Rb2VO(P2O7) [P212121], (011) surface, ending in O (out of 3 O) over 2 O (out of 3 O) and RbO, from the bulk band edges; r2SCAN+U; surface electron affinity 3.15 eV
Hf2Ti [Pnma]; DFT (r2SCAN); mean Bader charge (Hf) 0.02 e; mean Bader charge (Ti) -0.03 e